Simulation summary

[r²SCAN] Tl2AgBrCl2 (space group Pnma): unit cell volume = 727.0 Å³, number of formula units Z = 4
[HSE] orthorhombic Cu3O2 (space group Cmmm): unit cell volume (10 atoms) = 160.1 Å³
[r2SCAN+rVV10] RuInGa2 (space group P42nm): unit cell volume (16 atoms) = 306.4 Å³
[r²SCAN] tetragonal Pd5Pt4Au (space group P4/mmm): unit cell volume (Z = 1) = 153.0 Å³
[r2SCAN+rVV10] triclinic C11H18N2O3S2 (space group P-1): unit cell volume = 653.0 Å³, number of atoms in the cell = 72, volume per atom = 9.070 Å³
[GGA-PBEsol] hexagonal Pd3Co (space group P6_3/mmc): unit cell volume (8 atoms) = 110.5 Å³
[r²SCAN] orthorhombic ScCoSi (space group Pnma): unit cell volume (12 atoms) = 174.1 Å³
[LDA] monoclinic CdAsP (space group C2): unit cell volume = 269.3 Å³, number of atoms in the cell = 12, volume per atom = 22.44 Å³